DFT results

Formula; Space group; Method; Unit-cell volume (Z = 2) [Å³]; Volume per atom [Å³]
LiNb2Se4; Pnnm; r2SCAN+D4; 283.9; 20.28